First-principles data

Formula, Symmetry, System, Theory, Remark, Result
CaY2S4, Pnma, interstitial Y, hybrid DFT (HSE06), further charges may be stable, ε(2+/1+) − E_v 2.22 eV; E_c − ε(2+/1+) 0.25 eV
SrGa2Ge2O8, #14, "gallium-site cobalt (CoGa), Wyckoff 4e, x = 0.43, y = 0.08, z = 0.73", r2SCAN with HSE06 band edges, further charges may be stable, ε(1+/0) − E_v 1.63 eV; E_c − ε(1+/0) 3.52 eV; ε(0/1-) − E_v 3.49 eV; E_c − ε(0/1-) 1.66 eV
WMoSe4 (tungsten molybdenum selenide), #35, native molybdenum interstitial (Mo_i), r2SCAN+rVV10 with HSE06 band edges, -, ε(2+/1+) − E_v 0.28 eV; E_c − ε(2+/1+) 1.21 eV; ε(1+/0) − E_v 1.01 eV; E_c − ε(1+/0) 0.49 eV; ε(0/1-) − E_v 1.19 eV; E_c − ε(0/1-) 0.30 eV
rock-salt MgO, -, fluorine–nitrogen defect pair (FO–NO), PBE0, F_O–N_O(+4) may not be converged, ε(4+/2+) − E_v 0.46 eV
Sr2ScGaS5 (strontium scandium gallium sulfide), #36, gallium-site magnesium (MgGa), r2SCAN with HSE06 band edges, -, ε(0/1-) − E_v 0.58 eV; E_c − ε(0/1-) 2.35 eV
SrSeO4, P21/c, Y on Sr's site, r2SCAN with HSE06 band edges, -, ε(1+/1-) − E_v 4.31 eV; E_c − ε(1+/1-) 1.65 eV
Ba4Zr3O10 (barium zirconium oxide), #139, "zirconium-site aluminum (AlZr), Wyckoff 4e, x = 0, y = 0, z = 0.14", r2SCAN with HSE06 band edges, further charges may be stable, ε(0/1-) − E_v 1.15 eV; E_c − ε(0/1-) 3.53 eV
rhombohedral YOF, R-3m, N on O's site, r2SCAN with HSE06 band edges, -, ε(0/1-) − E_v 2.51 eV; E_c − ε(0/1-) 4.13 eV
half-Heusler DyPdBi, -, bismuth-site tin (SnBi), r2SCAN with HSE06 band edges, "Its formation energy is below zero at every Fermi level, so either the crystal takes up this defect in bulk, or a competing phase that would limit it isn't listed; 4f levels left out", ε(0/1-) − E_v 0.01 eV; E_c − ε(0/1-) 0.23 eV
NdEr3S6 (neodymium erbium sulfide), #11, "sulfur-site chlorine (ClS), Wyckoff 2e, x = 0.48, y = 0.25, z = 0.11", r2SCAN with HSE06 band edges, further charges may be stable; 4f levels left out, ε(1+/0) − E_v 1.76 eV; E_c − ε(1+/0) 0.04 eV
sodalite-type Mg4P6N12S, -, sulfur-on-nitrogen antisite defect (SN), hybrid DFT (HSE06), -, ε(1+/1-) − E_v 4.35 eV; E_c − ε(1+/1-) 2.00 eV
BeSnAsP, #24, tin-on-beryllium antisite defect (SnBe), r2SCAN with HSE06 band edges, further charges may be stable, ε(2+/0) − E_v 1.17 eV; E_c − ε(2+/0) 0.20 eV
LiInMo3O8, P3m1, "O vacancy, site 3d at 0.16 0.84 0.78", r2SCAN with HSE06 band edges, -, ε(2+/1+) − E_v 1.00 eV; E_c − ε(2+/1+) 1.68 eV; ε(1+/0) − E_v 1.07 eV; E_c − ε(1+/0) 1.61 eV; ε(0/1-) − E_v 2.12 eV; E_c − ε(0/1-) 0.56 eV
SrIn2Se4 (strontium indium selenide), #70, "indium-on-strontium antisite defect (InSr), Wyck. 16f, x/a = 0.12, y/b = 0.37, z/c = 0.12", DD-RSH-CAM, further charges may be stable, ε(1+/0) − E_v 1.19 eV; E_c − ε(1+/0) 1.83 eV; ε(0/1-) − E_v 1.55 eV; E_c − ε(0/1-) 1.47 eV
NaZnP (sodium zinc phosphide), #129, zinc-on-sodium antisite defect (ZnNa), hybrid DFT (HSE06), -, ε(1+/0) − E_v 0.98 eV; E_c − ε(1+/0) 0.79 eV; ε(0/1-) − E_v 1.02 eV; E_c − ε(0/1-) 0.75 eV
Zn2SeS, P3m1, F on Se's site, r2SCAN with HSE06 band edges, -, ε(1+/1-) − E_v 2.08 eV; E_c − ε(1+/1-) 0.58 eV
CuCdAlTe3 (copper cadmium aluminum telluride), #8, "tellurium-site nitrogen (NTe), site 2a: 0.15 0 0.88", DD-RSH-CAM, -, ε(0/1-) − E_v 0.04 eV; E_c − ε(0/1-) 1.84 eV
zircon-type ErPO4, -, oxygen-site carbon (CO), hybrid DFT (HSE06), further charges may be stable; 4f levels left out, ε(4+/2+) − E_v 1.53 eV; E_c − ε(4+/2+) 6.56 eV; ε(2+/1+) − E_v 1.89 eV; E_c − ε(2+/1+) 6.19 eV; ε(1+/0) − E_v 2.51 eV; E_c − ε(1+/0) 5.57 eV
BaSr3F8, Pm-3m, Li on Sr's site, DD-RSH-CAM, -, ε(1+/1-) − E_v 3.38 eV; E_c − ε(1+/1-) 9.11 eV
high-temperature hexagonal BaAl2O4, -, "oxygen vacancy defect (VO), on the 2c lattice site with fractional coordinates 1/3, 2/3, 0.25", DD-RSH-CAM, "further charges may be stable; The perfect crystal gains by a distortion that a defect or a carrier set off in another calculation, so it is probably unstable at 0 K, and these numbers are for the undistorted form", ε(2+/1+) − E_v 4.34 eV; E_c − ε(2+/1+) 3.48 eV; ε(1+/0) − E_v 4.78 eV; E_c − ε(1+/0) 3.04 eV
BaBiSbO6, #163, bismuth-site tin (SnBi), r2SCAN with HSE06 band edges, further charges may be stable, ε(0/1-) − E_v 1.72 eV; E_c − ε(0/1-) 1.64 eV
zircon-type ScVO4, #141, vanadium vacancy defect (Va_V), r2SCAN with HSE06 band edges, further charges may be stable, ε(1-/2-) − E_v 3.06 eV; E_c − ε(1-/2-) 1.11 eV; ε(2-/3-) − E_v 3.10 eV; E_c − ε(2-/3-) 1.06 eV; ε(3-/5-) − E_v 3.31 eV; E_c − ε(3-/5-) 0.85 eV
monoclinic ZrO2, P21/c, Al on Zr's site next to Mg on Zr's site, hybrid DFT (HSE06), the host may rearrange around Al_Zr–Mg_Zr(+1); the host may rearrange around Al_Zr–Mg_Zr(0), ε(1+/0) − E_v 0.54 eV; E_c − ε(1+/0) 4.67 eV
Ag2HgSiS4, #121, silver vacancy defect (VAg), hybrid DFT (HSE06), -, ε(1+/0) − E_v 0.08 eV; E_c − ε(1+/0) 1.45 eV; ε(0/1-) − E_v 0.09 eV; E_c − ε(0/1-) 1.44 eV